compound & space group & functional & result \\
\hline
Sn$_2$Se$_2$S & Immm, #71 & r2SCAN+rVV10 & quadrupole coupling size (S) 28.0 MHz; highest NQR line (S) 14.3 MHz \\
Ga$_3$PdCa$_2$ & P6$_3$/mmc, #194 & r²SCAN & quadrupole coupling size (Pd) 20.6 MHz; highest NQR line (Pd) 6.19 MHz; field gradient Vzz (Ga) -5.54 ×10²¹ V/m²; field gradient's asymmetry (Ga) 0.54; quadrupole coupling size (Ga) 22.9 MHz; highest NQR line (Ga) 12.0 MHz \\